{"formula": "monoclinic Ta2O5 (ditantalum pentoxide)", "sg": "Cm", "xc": "r2SCAN meta-GGA", "remark": "signs depend on the cell's orientation", "lattice contribution to the linear electro-optic coefficient r33 [pm/V]": -1.37, "lattice contribution to the linear electro-optic coefficient r11 [pm/V]": -1.45, "lattice contribution to the linear electro-optic coefficient r51 [pm/V]": -1.22, "lattice contribution to the linear electro-optic coefficient r62 [pm/V]": 1.18, "lattice contribution to the linear electro-optic coefficient r13 [pm/V]": -0.77, "lattice contribution to the linear electro-optic coefficient r21 [pm/V]": -0.91}